Computed values

- U(BO3)2 in P-3m1: r²SCAN+rVV10 calculated band gap 1.45 eV
- B1 BaO: DFT-LDA mean electron effective mass 0.49 electron masses [experiment: BaO (phase not stated): electron mass 0.59 m_e (600 K, Hall mobility)]
- MnO6Pb2Ti in P4/mmm: WC formation energy -2.03 eV per atom
- KO3Re in Pm-3m: r²SCAN formation energy -1.89 eV per atom
- GaN2Y in P-4m2, (110) in-plane biaxial strain of +1.5%: PBEsol on HSE06 bands with spin–orbit coupling electron mobility at 300 K (mean over directions) 482.4 cm²/(V s), electron mobility at 300 K (in the strained plane, on average) 490.6 cm²/(V s), electron mobility at 300 K (normal to the strained plane) 466.0 cm²/(V s), hole mobility at 300 K (mean over directions) 36.69 cm²/(V s), hole mobility at 300 K (in the strained plane, on average) 43.62 cm²/(V s), hole mobility at 300 K (normal to the strained plane) 22.84 cm²/(V s)
- Mg3NiO4 in Pm-3m, double counting: following, kelvin: 600: PBEsol+DMFT at 600 K magnetic ions' share of the states at the poorer edge of the gap by DMFT, taken as 0 if there is no gap or a wide band sets it 45 %
- Ag2Ga3 in P-3m1: GGA-PBEsol volume 18.3 Å³ per atom
- CuGaO2, doped with 10^15.8 cm⁻³ Mg, grown at 1100 °C with anion share 1 and copper share 1 and 10^−2 bar of hydrogen, annealed at 775 °C: r²SCAN (remark: hydrogen from H2 or its compound with the anion, whichever gives it the lower chemical potential) log10 of the compensating charge per cm³ 16.17
- Lu2MgSn2 in I4/mmm: r²SCAN net magnetic moment 0.00 μB per atom
- SrCu2ZnO4 in P4/mmm: HSE formation energy -1.35 eV per atom
- alpha′-Ag3In, (001) in-plane biaxial strain of -0.5%: r²SCAN (remark: doubtful: the k-mesh, or the interpolation on it, may be too coarse) lowest optical phonon at the zone centre (negative if imaginary) 86.24 cm⁻¹
- tetragonal BaO2 in I4/mmm, (001) in-plane biaxial strain of -2.4%: vdW-DF2 calculated smallest direct gap 2.875 eV
- BaO6PdSe2 in C2/c: r²SCAN+rVV10 bulk modulus 46 GPa
- Ba2ClP in R-3m: HSEsol net magnetic moment 0.00 μB per atom
- AlCuLi4Se4 in P21/m: r²SCAN+rVV10 density 3.92 g/cm³, energy above competing phases 24 meV/atom, cohesive energy 3.65 eV/atom
- CsCl-type PdMg in Pm-3m: r²SCAN (remark: doubtful) mean Fermi velocity 6.478 10⁵ m/s
- Bi7Pr in P4/nmm: r²SCAN (remark: 4f levels left out) calculated band gap 0.00 eV
- Br4CrK2 in Cmce: r²SCAN+rVV10 fit to orders, mean field mean-field Curie temperature by the fit to orders 676 K
- Ta2V3B4 in Immm: r²SCAN density 9.75 g/cm³, energy above competing phases 80 meV/atom, cohesive energy 6.86 eV/atom, states at Fermi level 0.24 per eV per atom
- Mg2N2Sr in P-3m1, -1.6% uniaxial strain parallel to [11-20]: PET-MAD-S 1.6 (machine-learned potential) mean lattice thermal conductivity at 300 K 10.48 W/(m K), lattice thermal conductivity across the c axis at 300 K 11.66 W/(m K), lattice thermal conductivity along the c axis at 300 K 8.138 W/(m K), mean lattice thermal conductivity at 300 K with a single isotope of each element 10.64 W/(m K)
- rock salt CaSe: DFT-LDA volume 24.3 Å³ per atom
- Sr2As2O3Se2 in C2/c: r²SCAN volume 23.1 Å³ per atom
- LuYAc2S6 in P21/c: r²SCAN density 5.81 g/cm³, energy above competing phases -4 meV/atom, cohesive energy 5.81 eV/atom
- SnSi3Ge4 in Pmm2, neutral Sn vacancy, 32-atom cell: GGA-PBEsol calculated gap between filled and empty levels 0.000 eV
- Ag2O4V in Cmcm: r²SCAN (remark: the magnetic order is undecided) largest atomic moment 0.32 μB, magnetisation 0.00 T, size of the spin polarisation at Fermi level 0.0 %, lead of parallel spins over the best other order -3 meV per magnetic atom
- Ga3P2As in I-4m2: PET-OMat-S (machine-learned potential) volume 21.8 Å³ per atom
- Heusler HfCu2Al in Fm-3m: WC density of states within about 0.2 eV of the Fermi level 0.301 states/eV per atom, mean Fermi velocity 7.652 10⁵ m/s
- Hf2N3Ta2 in R-3m, spin polarization neglected: r²SCAN bulk modulus 286 GPa
- L12 Cu3Pt: GGA-PBEsol volume 12.4 Å³ per atom
- Mo3P in I-42m: GGA-PBE density 9.05 g/cm³, energy above competing phases -21 meV/atom, cohesive energy 5.97 eV/atom, states at Fermi level 0.74 per eV per atom [experiment: density 9.07 g/cm³ (α-V3S type, 298 K)]
- rock-salt ScS in Fm-3m: DFT-LDA bulk modulus 119 GPa
- BiCdK in P4/nmm: HSE calculated band gap 0.00 eV